DFT results

monoclinic ordered W0.5Mo0.5Te2 (space group Pm, no. 6), point defect Sb_Te (site 4 of 8), site fraction 1/16 by PBE+D3(BJ) → substitution energy 0.6 eV